Simulation summary

formula  symmetry  method  result
SrIn2O4  Pnma  r2SCAN+rVV10  formation enthalpy -2.31 eV per atom
Fe2ZnGa4Ge  Pnnm  HSE06  theoretical smallest direct gap 1.20 eV